{"formula": "ZnMnS2", "sg": "P3m1", "case": "at 300 K", "xc": "DFT-r2SCAN", "frequency below which phonons contribute 50% of κ_L in 100 nm grains [cm-1]": 67, "frequency below which phonons contribute 90% of κ_L in 100 nm grains [cm-1]": 133}
{"formula": "β-Ti2Se", "case": "at 600 K", "xc": "DFT-r2SCAN", "frequency below which phonons contribute 50% of κ_L in 100 nm grains [cm-1]": 90, "frequency below which phonons contribute 90% of κ_L in 100 nm grains [cm-1]": 172}
{"formula": "MnGe2Se4", "sg": "R-3m", "case": "at 600 K", "xc": "r²SCAN+rVV10", "frequency below which phonons contribute 50% of κ_L in 100 nm grains [cm-1]": 67, "frequency below which phonons contribute 90% of κ_L in 100 nm grains [cm-1]": 104}
{"formula": "SmMoO4F", "sg": "P21/c", "case": "at 300 K", "xc": "DFT-r2SCAN", "frequency below which phonons contribute 50% of κ_L in 100 nm grains [cm-1]": 53, "frequency below which phonons contribute 90% of κ_L in 100 nm grains [cm-1]": 362}
{"formula": "BeCdSn2As4", "sg": "I-4", "case": "at 600 K", "xc": "r²SCAN+rVV10", "frequency below which phonons contribute 50% of κ_L in 100 nm grains [cm-1]": 49, "frequency below which phonons contribute 90% of κ_L in 100 nm grains [cm-1]": 109}
{"formula": "SrTi4(PO4)6", "sg": "R-3", "case": "at 300 K", "xc": "DFT-r2SCAN", "frequency below which phonons contribute 50% of κ_L in 100 nm grains [cm-1]": 128, "frequency below which phonons contribute 90% of κ_L in 100 nm grains [cm-1]": 398}
{"formula": "Li2MoO3(TeO3)", "sg": "P21/c", "case": "at 300 K", "xc": "DFT-r2SCAN", "frequency below which phonons contribute 50% of κ_L in 100 nm grains [cm-1]": 52, "frequency below which phonons contribute 90% of κ_L in 100 nm grains [cm-1]": 170}
{"formula": "KSb2", "sg": "C2/m", "case": "at 300 K", "xc": "r²SCAN+rVV10", "frequency below which phonons contribute 50% of κ_L in 100 nm grains [cm-1]": 40, "frequency below which phonons contribute 90% of κ_L in 100 nm grains [cm-1]": 94}
{"formula": "YNi2SbO6", "sg": "R3", "case": "at 600 K", "xc": "r²SCAN+U", "frequency below which phonons contribute 50% of κ_L in 100 nm grains [cm-1]": 77, "frequency below which phonons contribute 90% of κ_L in 100 nm grains [cm-1]": 174}
{"formula": "SrHCl", "sg": "P4/nmm", "case": "at 600 K", "xc": "DFT-r2SCAN", "frequency below which phonons contribute 50% of κ_L in 100 nm grains [cm-1]": 83, "frequency below which phonons contribute 90% of κ_L in 100 nm grains [cm-1]": 150}
{"formula": "Mg3CoCl8", "sg": "R-3m", "case": "at 600 K", "xc": "r²SCAN+U+rVV10", "frequency below which phonons contribute 50% of κ_L in 100 nm grains [cm-1]": 63, "frequency below which phonons contribute 90% of κ_L in 100 nm grains [cm-1]": 151}
{"formula": "Ca4Ta2O9", "sg": "P21/c", "case": "at 600 K", "xc": "DFT-r2SCAN", "frequency below which phonons contribute 50% of κ_L in 100 nm grains [cm-1]": 54, "frequency below which phonons contribute 90% of κ_L in 100 nm grains [cm-1]": 283}
{"formula": "MgTe", "sg": "R-3m", "case": "at 300 K", "xc": "r²SCAN+rVV10", "frequency below which phonons contribute 50% of κ_L in 100 nm grains [cm-1]": 44, "frequency below which phonons contribute 90% of κ_L in 100 nm grains [cm-1]": 84}
{"formula": "IrS2", "sg": "Pnma", "case": "at 600 K", "xc": "DFT-r2SCAN", "frequency below which phonons contribute 50% of κ_L in 100 nm grains [cm-1]": 95, "frequency below which phonons contribute 90% of κ_L in 100 nm grains [cm-1]": 157}
{"formula": "MgCo2S4", "sg": "Fd-3m", "case": "at 300 K", "xc": "DFT-r2SCAN", "frequency below which phonons contribute 50% of κ_L in 100 nm grains [cm-1]": 103, "frequency below which phonons contribute 90% of κ_L in 100 nm grains [cm-1]": 260}
{"formula": "AlN", "sg": "P42/mnm", "case": "at 300 K", "xc": "DFT-r2SCAN", "frequency below which phonons contribute 50% of κ_L in 100 nm grains [cm-1]": 255, "frequency below which phonons contribute 90% of κ_L in 100 nm grains [cm-1]": 434}
{"formula": "tetragonal CsAuBr3 perovskite", "sg": "I4/mmm", "case": "at 300 K", "xc": "r²SCAN+rVV10", "frequency below which phonons contribute 50% of κ_L in 100 nm grains [cm-1]": 27, "frequency below which phonons contribute 90% of κ_L in 100 nm grains [cm-1]": 148}
{"formula": "AuGaCr4S8", "sg": "F-43m", "case": "at 300 K", "xc": "DFT-r2SCAN", "frequency below which phonons contribute 50% of κ_L in 100 nm grains [cm-1]": 114, "frequency below which phonons contribute 90% of κ_L in 100 nm grains [cm-1]": 206}
{"formula": "KBe2(BO3)F2", "sg": "R-3c", "case": "at 300 K", "xc": "DFT-r2SCAN", "frequency below which phonons contribute 90% of κ_L in 100 nm grains [cm-1]": 591}
{"formula": "LiCaN", "sg": "Pnma", "case": "at 600 K", "xc": "DFT-r2SCAN", "frequency below which phonons contribute 50% of κ_L in 100 nm grains [cm-1]": 120, "frequency below which phonons contribute 90% of κ_L in 100 nm grains [cm-1]": 312}
{"formula": "ZnInGaSe3S", "sg": "P1", "case": "at 300 K", "xc": "r²SCAN+rVV10", "frequency below which phonons contribute 50% of κ_L in 100 nm grains [cm-1]": 46, "frequency below which phonons contribute 90% of κ_L in 100 nm grains [cm-1]": 80}
{"formula": "SrLaAsSe", "sg": "R3m", "case": "at 600 K", "xc": "r²SCAN+rVV10", "frequency below which phonons contribute 50% of κ_L in 100 nm grains [cm-1]": 73, "frequency below which phonons contribute 90% of κ_L in 100 nm grains [cm-1]": 113}
{"formula": "ordered AlAs0.5P0.5", "sg": "I-42d", "case": "at 600 K", "xc": "DFT-r2SCAN", "frequency below which phonons contribute 50% of κ_L in 100 nm grains [cm-1]": 93, "frequency below which phonons contribute 90% of κ_L in 100 nm grains [cm-1]": 190}
{"formula": "SrBiO2I", "sg": "Cmcm", "case": "at 300 K", "xc": "DFT-r2SCAN", "frequency below which phonons contribute 50% of κ_L in 100 nm grains [cm-1]": 56, "frequency below which phonons contribute 90% of κ_L in 100 nm grains [cm-1]": 340}
{"formula": "ordered Ba0.75Ca0.25S", "sg": "Cmmm", "case": "at 300 K", "xc": "r²SCAN+rVV10", "frequency below which phonons contribute 50% of κ_L in 100 nm grains [cm-1]": 55, "frequency below which phonons contribute 90% of κ_L in 100 nm grains [cm-1]": 112}
{"formula": "ordered AuSe0.5S0.5", "sg": "Cm", "case": "at 600 K", "xc": "r²SCAN+rVV10", "frequency below which phonons contribute 50% of κ_L in 100 nm grains [cm-1]": 47, "frequency below which phonons contribute 90% of κ_L in 100 nm grains [cm-1]": 102}
{"formula": "TcCl4", "sg": "Pbca", "case": "at 300 K", "xc": "r²SCAN+rVV10", "frequency below which phonons contribute 50% of κ_L in 100 nm grains [cm-1]": 38, "frequency below which phonons contribute 90% of κ_L in 100 nm grains [cm-1]": 138}
{"formula": "CaCr2Se4", "sg": "P2/m", "case": "at 300 K", "xc": "DFT-r2SCAN", "frequency below which phonons contribute 50% of κ_L in 100 nm grains [cm-1]": 85, "frequency below which phonons contribute 90% of κ_L in 100 nm grains [cm-1]": 169}
{"formula": "PdSiF6", "sg": "R-3", "case": "at 300 K", "xc": "DFT-r2SCAN", "frequency below which phonons contribute 50% of κ_L in 100 nm grains [cm-1]": 62, "frequency below which phonons contribute 90% of κ_L in 100 nm grains [cm-1]": 155}
{"formula": "Sr2InRh3O8", "sg": "R3m", "case": "at 300 K", "xc": "DFT-r2SCAN", "frequency below which phonons contribute 50% of κ_L in 100 nm grains [cm-1]": 144, "frequency below which phonons contribute 90% of κ_L in 100 nm grains [cm-1]": 264}
{"formula": "Er3CuGeS7", "sg": "P63", "case": "at 300 K", "xc": "DFT-r2SCAN", "frequency below which phonons contribute 50% of κ_L in 100 nm grains [cm-1]": 43, "frequency below which phonons contribute 90% of κ_L in 100 nm grains [cm-1]": 93}
{"formula": "Y2NBr2Cl", "sg": "C2/m", "case": "at 300 K", "xc": "r²SCAN+rVV10", "frequency below which phonons contribute 50% of κ_L in 100 nm grains [cm-1]": 60, "frequency below which phonons contribute 90% of κ_L in 100 nm grains [cm-1]": 178}